{"formula": "MnPd₂F₈", "sg": "C2/c", "xc": "r2SCAN+U", "bulk modulus [GPa]": 30}
{"formula": "LaScIn", "sg": "P4/nmm", "xc": "DFT (r2SCAN)", "Sc quadrupolar coupling constant CQ (absolute value) [MHz]": 5.78, "max. NQR freq. (Sc) [MHz]": 1.24, "Vzz(In) [×10²¹ V/m²]": 7.13, "quadrupole asymmetry parameter for indium": 0.00, "In quadrupolar coupling constant CQ (absolute value) [MHz]": 133, "max. NQR freq. (In) [MHz]": 22.2}
{"formula": "Zn₄V₂O₉", "sg": "P2₁", "case": "chlorine dopant on an oxygen site (Cl_O), Wyck. 2a, frac. coords. 0.01 0.18 0.08", "xc": "r2SCAN with HSE06 band edges", "remark": "further charges may be stable", "zero-phonon transition energy for hole capture by the q = 0 defect [eV]": 2.85, "Franck–Condon relaxation energy on hole trapping by the 0 charge state [eV]": 0.94, "average phonon energy for hole capture in charge state 0 [meV]": 73, "lower bound on the electron–phonon coupling strength (Huang–Rhys S) for hole capture at defect charge 0": 12.9, "classical barrier ΔEb for non-radiative hole capture in the 0 charge state [eV]": 0.97, "emission peak energy for radiative hole capture in charge state 0 [eV]": 1.91}
{"formula": "RuPtP", "sg": "Pnma", "xc": "DFT (r2SCAN)", "ωp [eV]": 4.82, "Fermi velocity vF (rms) [×10⁵ m/s]": 6.49, "figure of merit ρ0λ [×10⁻¹⁶ Ω m²]": 14.3, "lowest free-carrier plasma energy [eV]": 4.42, "largest principal plasma frequency [eV]": 5.04, "best-axis ρλ [×10⁻¹⁶ Ω m²]": 12.7}
{"formula": "NiCo₂O₆", "sg": "Cmce", "xc": "r2SCAN+U+rVV10", "linear pressure coefficient of Eg [meV/GPa]": -54.8, "calculated band-gap deformation potential dE_g/d ln V [eV]": 2.43, "calculated hydrostatic deformation potential of the lowest direct gap (dE/d ln V) [eV]": 2.03, "d(log moment)/d(log volume)": 0.25, "incompressibility K [GPa]": 44.3}
{"formula": "Fe₄AlGe", "sg": "P3m1", "case": "double counting: fixed, bands: r2scan, kelvin: 600", "xc": "r2SCAN+DMFT at 600 K with a fixed double counting", "relative DMFT spectral weight of the magnetic ions at the poorer gap edge (taken as 0 for no gap or a gap set by a wide band) [%]": 0.00}
{"formula": "SmAsS", "sg": "Pnma", "xc": "DFT (r2SCAN)", "400–700 nm absorption cross section per volume of a sphere in water in the small-particle limit [μm²/μm³]": 13, "700–1350 nm absorption cross section per volume of a sphere in water in the small-particle limit [μm²/μm³]": 3.6}
{"formula": "LiAt", "sg": "P6₃mc", "xc": "r2SCAN shifted to the HSE06 gap + SOC", "refractive index at 589 nm (E ⊥ c)": 2.03, "refractive index along the c axis at 589 nm": 2.04}
{"formula": "Mg₂Pd₉Te", "sg": "P4/mmm", "xc": "DFT (r2SCAN)", "cell volume per atom [A^3/atom]": 16}
{"formula": "HgZn₃STe₃", "sg": "P3m1", "case": "ε_biax = +2.4% in the (10-10) plane, all other strains zero", "xc": "DFT-PBEsol", "remark": "without LO-TO splitting", "maximum zone-center phonon frequency (no LO-TO splitting) [1/cm]": 284}
{"formula": "Y₂RuIrGa", "sg": "Imm2", "xc": "DFT (r2SCAN)", "elastic shear modulus [GPa]": 37.8, "elastic modulus [GPa]": 103, "Poisson ratio (ν)": 0.36, "crystallographic density Dx [g/cm³]": 8.98, "incompressibility K [GPa]": 124, "elastic anisotropy (universal index)": 0.99}
{"formula": "Ag₂In₄Ga", "sg": "C2/m", "xc": "DFT (r2SCAN)", "elastic shear modulus [GPa]": 14.4, "elastic modulus [GPa]": 39.7, "Poisson ratio (ν)": 0.38, "crystallographic density Dx [g/cm³]": 7.79, "incompressibility K [GPa]": 53.9, "elastic anisotropy (universal index)": 0.88}
{"formula": "La₅BiTe₅", "sg": "C2/m", "xc": "r2SCAN+rVV10", "Bader volume averaged over La sites [Å^3]": 24.5, "Bader volume averaged over Bi sites [Å^3]": 45.7, "Bader volume averaged over Te sites [Å^3]": 47.5}
{"formula": "Fr₂B₁₂H₁₂", "sg": "Fm-3", "xc": "hybrid DFT (HSE06)", "calculated Eg (direct) [eV]": 6.22, "calculated energy gap including spin-orbit interaction [eV]": 6.20, "calculated minimum direct band gap with spin-orbit coupling [eV]": 6.20}
{"formula": "AgZn₃GaS₅", "sg": "P1", "case": "zinc antisite on the gallium site (Zn_Ga), Wyck. 1a, frac. coords. 0.01 0.19 0.6", "xc": "r2SCAN with HSE06 band edges", "remark": "further charges may be stable", "transition level (-1/+1) above Ev [eV]": 0.22, "transition level (-1/+1) below Ec [eV]": 2.63}
{"formula": "Ta₆Nb₅Pt", "sg": "Immm", "xc": "DFT (r2SCAN)", "ΔEf [eV atom⁻¹]": -0.2}
{"formula": "Ti₃Nb₂Rh", "sg": "Cmmm", "xc": "DFT (r2SCAN)", "Ti 3d projected DOS at the Fermi level (states/eV per Ti atom)": 1.01, "Nb 4d projected DOS at the Fermi level (states/eV per Nb atom)": 1.07, "Rh 4d projected DOS at the Fermi level (states/eV per Rh atom)": 0.22}
{"formula": "AuAl", "sg": "P4/nmm", "case": "(001) surface, 10.5 Å thin film", "xc": "vdW-DF-cx", "remark": "doubtful", "WF [eV]": 4.0}
{"formula": "Co₁₆Si₁₅P", "sg": "R3", "xc": "DFT (r2SCAN)", "bulk modulus [GPa]": 245}
{"formula": "Ba₅Ge₂Te₂", "sg": "Cmce", "xc": "r2SCAN+rVV10 shifted to the HSE06 gap", "a-axis refractive index at 589 nm": 3.29, "refractive index for 589 nm light polarised parallel to the b-axis": 3.37, "refractive index along the c axis at 589 nm": 3.64}
{"formula": "ScTiS", "sg": "P4/nmm", "xc": "DFT (r2SCAN)", "ωp [eV]": 1.54, "Fermi velocity vF (rms) [×10⁵ m/s]": 2.71, "figure of merit ρ0λ [×10⁻¹⁶ Ω m²]": 65.2}
{"formula": "Nb₄H₃S₈", "sg": "P-6m2", "xc": "r2SCAN+rVV10 shifted to the HSE06 gap", "static index of refraction (electronic only)": 3.45, "ε∞": 11.9, "n(589 nm)": 3.27, "long-wavelength Δn": 0.876, "589 nm birefringence": 0.610, "photon energy at which the direct absorption coefficient reaches 1 μm⁻¹ [eV]": 0.74}
{"formula": "Cu2HgGeTe2Se2", "sg": "C2", "case": "Fe on Cu's site, in the growth that favours it most", "xc": "r2SCAN+rVV10 with HSE06 band edges", "remark": "further charges may be stable", "defect formation energy at mid-gap [eV]": 0.40}
{"formula": "BaSrBi₄O₁₂", "sg": "C2/m", "case": "+1.6% (001) biaxial strain", "xc": "DFT (r2SCAN)", "total energy per atom referenced to zero strain [meV per atom]": 2.198, "average in-plane stress (tensile positive) [GPa]": 1.458}
{"formula": "SiO₂", "sg": "Cc", "case": "neutral oxygen vacancy (V_O), Wyckoff position 4a at (0.46, 0.33, 0.31), O-rich limit", "xc": "DFT (r2SCAN)", "unrelaxed defect formation energy [eV]": 6.86, "net moment change [Bohr magnetons]": 0.0}
{"formula": "KCl", "xc": "GW (G0W0 from r2SCAN)", "calculated E_gap [eV]": 8.6, "experimental value": "band gap = 8.69 eV"}
{"formula": "Li₂ZnSnS₄", "sg": "Pc", "xc": "r2SCAN+rVV10", "a-axis lattice thermal conductivity at 300 K (r2SCAN, phonon BTE) [W/m-K]": 8.56, "κ_lat,b (300 K, BTE, r2SCAN) [W/m-K]": 7.48, "r2SCAN BTE lattice thermal conductivity along c at 300 K [W/m-K]": 7.62, "phonon mean free path at which the normalized cumulative κL reaches 0.5 (BTE with r2SCAN, T = 300 K) [nm]": 111.2, "isotope-pure κph at T = 300 K, averaged over directions (BTE, r2SCAN) [W/m-K]": 7.85, "four-phonon scattering rate of heat-carrying phonons normalized to their total rate at 300 K (Boltzmann equation, r2SCAN functional) [%]": 11.1}
{"formula": "Ba₂CoZnO₂S₂", "sg": "P3m1", "xc": "WC", "remark": "doubtful", "electron band mass [mₑ]": 1.29}
{"formula": "CsMnRhCl₆", "sg": "P312", "xc": "r2SCAN+U+rVV10", "in-plane (ab) hole effective mass [mₑ]": 11, "hole effective mass along the c axis [mₑ]": 22}
{"formula": "Mg(OH)Cl", "sg": "P6₃mc", "xc": "r2SCAN+rVV10", "ΔEf [eV atom⁻¹]": -2.1, "experimental value": "Mg(OH)Cl (phase not stated): formation enthalpy = -191.3 kcal/mol (298 K)"}
{"formula": "MgAuIn", "sg": "F-43m", "case": "tin dopant on an indium site (Sn_In), 1 out of 16", "xc": "hybrid DFT (HSE06)", "remark": "doubtful", "average DOS within approximately ±0.4 eV of the Fermi level [states/eV per atom]": 0.390}
{"formula": "VCuSi₂", "sg": "P4/nmm", "xc": "DFT (r2SCAN)", "Vzz(V) [×10²¹ V/m²]": -2.73, "quadrupole asymmetry parameter for vanadium": 0.00, "V quadrupolar coupling constant CQ (absolute value) [MHz]": 3.43, "max. NQR freq. (V) [MHz]": 0.736, "Vzz(Cu) [×10²¹ V/m²]": 1.87, "quadrupole asymmetry parameter for copper": 0.00}